Computed values

ZrS3 (zirconium sulfide) (Cmcm) by r2SCAN+rVV10 (remark: without LO-TO splitting) => highest zone-center phonon frequency 536 cm-1; vs expt.: ZrS3 (P21/m): highest zone-centre phonon 527 cm⁻¹ (298 K, Ag mode, Raman)
CsLi5Nb6O12 (cesium lithium niobium oxide) (P-3) by r2SCAN => net magnetic moment 0.00 μB/atom
Fm-3m Pt(100) on P43212 ZnP2(001) by r2SCAN+rVV10 => shortest distance across 2.20 Å, interface dipole 1.59 eV
(010)-oriented C8H12Li2N2O13 surface (P21/m), 2 H termination above C2HO2, from the bulk band edges by r2SCAN+rVV10 => surface ionization energy 8.38 eV
MnCoNiMg intermetallic (F-43m) by PBEsol+DMFT => largest lasting moment of a d shell in the paramagnet 3.442 μB, largest instantaneous moment of a d shell 3.607 μB
Cs2KAg3As2 (cesium potassium silver arsenide) (R-3m) by r2SCAN+rVV10 shifted to the HSE06 gap => calculated onset above band gap 0.28 eV, onset of direct absorption at 10 per μm 2.53 eV, direct absorption at 589 nm 0.00 per μm, efficiency of an ideal solar cell 0.5 μm thick by direct absorption 15.2 %
Na6CrP4 (P63mc) by r2SCAN => distance to the next valence band 0.00 eV
Cd4SnTe5 (cadmium tin telluride) (R3m) by HSE06 => density 5.372 g/cm³, mean distance to the nearest neighbour 2.862 Å, lattice constant a 4.644 Å, lattice constant c 59.89 Å, mean distance from the Sn site to its 4 nearest neighbours 3.118 Å
SrCaTe4 (strontium calcium telluride) (P4/nbm), (100)-oriented surface, thickness t = 10.3 Å by HSE06 => mean distance to the nearest neighbour 2.952 Å, distance between the film's outermost nuclei 9.116 Å, shortest distance between two atoms 2.757 Å
Pt3GaGe5 (Pmn21), interstitial H by r2SCAN => binding energy of one added H atom -0.32 eV, volume that one added H atom takes up 8.1 Å³, change of the cell's net moment with one H atom added 0.00 μB
CaYb(CN2)Cl2 (Cm) by r2SCAN => electrons per atom (filled shells, N 2p) 4.0, band centre from the valence band top (filled shells, N 2p) -6.58 eV, electrons per atom (filled shells, Cl 3p) 5.6, band centre from the valence band top (filled shells, Cl 3p) -6.27 eV
Cu2MgTiO4 (C2/m) by r2SCAN => volume 11.3 Å³/atom
La4AgAu3 intermetallic (Pmm2) by r2SCAN => calculated band gap with spin-orbit coupling 0.00 eV
SnSe2 (I-42d), (101) surface by r2SCAN => adsorption energy of H by r2SCAN -0.49 eV
LaAuOSe (Cmme) by r2SCAN shifted to the HSE06 gap => calculated onset above band gap 0.31 eV, onset of direct absorption at 10 per μm 2.84 eV, direct absorption at 589 nm 3.7 per μm, efficiency of an ideal solar cell 0.5 μm thick by direct absorption 19.7 %
Cs3AgMn2Br8 (cesium silver manganese bromide) (P-3m1) by r2SCAN+U+rVV10 shifted to the HSE06 gap => refractive index at 589 nm (across c) 1.80, refractive index at 589 nm (along c) 1.84